Calculated properties

Sn2Sr [Fd-3m]
functional: r2SCAN meta-GGA
theoretical band gap including spin-orbit coupling: 0.00 eV

Au3GaSc4 [R-3m]
functional: r2SCAN meta-GGA
theoretical band gap including spin-orbit coupling: 0.00 eV

Cd4GeMg4Se16Zn7 [P1]
functional: HSEsol
theoretical band gap including spin-orbit coupling: 2.00 eV
ρ: 4.92 g/cm3
signed distance to the hull of all other phases (positive above): 63 meV/atom

Al27As17Cu9SbSe18 [Pmm2]
functional: r²SCANh
theoretical band gap including spin-orbit coupling: 1.94 eV
ρ: 4.25 g/cm3
signed distance to the hull of all other phases (positive above): 17 meV/atom

InAlP (In fraction 0.892) [F-43m], random solid solution
functional: HSE06 hybrid DFT
theoretical band gap including spin-orbit coupling: 1.64 eV
theoretical bowing parameter b of the energy gap: 0.51 eV

Th2Zn2In [Cmmm]
functional: r2SCAN meta-GGA
theoretical band gap including spin-orbit coupling: 0.00 eV

Cu0.875Ag0.125AlTe2 [I-42d], random solid solution
functional: HSE06 hybrid DFT
theoretical band gap including spin-orbit coupling: 2.06 eV
theoretical bowing parameter b of the energy gap: 0.31 eV

AgAu2Sb [Pmmm]
functional: HSE06 hybrid DFT
theoretical band gap including spin-orbit coupling: 0.00 eV

B2TaW [Amm2]
functional: r2SCAN meta-GGA
theoretical band gap including spin-orbit coupling: 0.00 eV

AlHf5Zn4 [P4/mmm]
functional: r2SCAN meta-GGA
theoretical band gap including spin-orbit coupling: 0.00 eV

AgAu4Ca3 [P4/mmm]
functional: r2SCAN meta-GGA
theoretical band gap including spin-orbit coupling: 0.00 eV

Ba3MgSn3 [C2/m]
functional: r2SCAN meta-GGA
theoretical band gap including spin-orbit coupling: 0.00 eV

Mg3PuRh4 [P4/mmm]
functional: r2SCAN meta-GGA
theoretical band gap including spin-orbit coupling: 0.00 eV

LaPdSb [P6_3mc]
functional: HSE06 hybrid DFT
theoretical band gap including spin-orbit coupling: 0.00 eV

AuCu4Sn [F-43m]
functional: r2SCAN meta-GGA
theoretical band gap including spin-orbit coupling: 0.00 eV

Y6C2Te3S [C2/m]
functional: HSE06 hybrid DFT
theoretical band gap including spin-orbit coupling: 0.00 eV

PdPtAu [P3m1]
functional: r2SCAN meta-GGA
theoretical band gap including spin-orbit coupling: 0.00 eV

CmPt2Sn [P6_3/mmc]
functional: r2SCAN meta-GGA
theoretical band gap including spin-orbit coupling: 0.00 eV

InPd2Th2 [P4/mbm]
functional: r2SCAN meta-GGA
theoretical band gap including spin-orbit coupling: 0.00 eV

Sc3SiTe2 [C2/m]
functional: HSE06 hybrid DFT
theoretical band gap including spin-orbit coupling: 0.00 eV

Au4Zn2Zr3 [C2/m]
functional: r2SCAN meta-GGA
theoretical band gap including spin-orbit coupling: 0.00 eV

CuSc0.367Ga0.633O2 [R-3m], random alloy
functional: HSE06 hybrid DFT
theoretical band gap including spin-orbit coupling: 2.89 eV
theoretical minimum direct band gap over the sampled k-points: 3.86 eV
theoretical bowing parameter b of the energy gap: 0.72 eV

Au4MgSc2Y [R-3m]
functional: r2SCAN meta-GGA
theoretical band gap including spin-orbit coupling: 0.00 eV

vacancy-ordered double perovskite Cs2I6Pd
functional: r²SCAN+rVV10
theoretical band gap including spin-orbit coupling: 0.00 eV